Calculated properties

| Crystal | Space group | Method | Interband ε2 at 3 eV | Interband ε2 at 5 eV |
|---|---|---|---|---|
| YCuAu | Cmcm | r2SCAN | 11 | 7.1 |
| La5Au4In | P4/mmm | r2SCAN | 5.7 | 8.0 |